[r²SCAN] tetragonal Ga10PtSr2 (space group I4/mmm, tetragonal): density of states at the Fermi level = 0.28 per eV per atom